[DFT-HSE06] monoclinic Ca3Gd2Sb3O14 [C2/m, No. 12]: calculated E_g (one spin channel) = 4.60 eV
[DFT-HSE06] rhombohedral Bi6ZrO12 [R-3, No. 148]: calculated E_g (one spin channel) = 4.13 eV